Simulation summary

compound, space group, theory, density of states N(E) averaged over approximately E_F ± 0.2 eV [states/eV per atom], ⟨v_F⟩ [10⁵ m/s]
TaRh2Zn, "P4/mmm, no. 123", LDA (VWN), 0.775, 4.342